Simulation summary

crystal  space group  method  result
Y5RuIr4  P4/mmm  DFT-r2SCAN  unit cell volume 198.3 Å³; number of formula units Z 1
Cd2Ag2P3S9  C2/m  DFT-HSE06  unit cell volume 1561 Å³; number of formula units Z 4
Pd  Fm-3m  DFT-PBEsol  unit cell volume (4 atoms) 58.27 Å³; volume per atom 14.57 Å³
intermetallic MgTiPd2  Fm-3m  DFT-r2SCAN  unit cell volume (16 atoms) 250.2 Å³
ZnS  P63/mmc  DFT-PBE  unit cell volume (Z = 2) 67.30 Å³; volume per atom 16.82 Å³
NaLiCuPO4  P62  DFT-HSE06  unit cell volume 316.1 Å³; number of atoms in the cell 24
Ti8C2N3  C2/m  DFT-r2SCAN  unit cell volume 308.1 Å³; number of atoms in the cell 26; volume per atom 11.85 Å³
intermetallic Sr2Zn2Al  Immm  DFT-PBEsol  unit cell volume 254.6 Å³; number of atoms in the cell 10
magnesium silicide (Mg2Si)  Cmmm  DFT-PBE  unit cell volume 228.4 Å³; number of atoms in the cell 12
Ga2In3P2As3  Imm2  PBE+D3(BJ)  unit cell volume 504.3 Å³; number of formula units Z 2
zirconium selenide (ZrSe2)  P42/nmc  DFT (LDA)  unit cell volume (6 atoms) 136.8 Å³
ZrW2O8  C2/m  optB86b-vdW  unit cell volume 324.5 Å³; number of atoms in the cell 22; volume per atom 14.75 Å³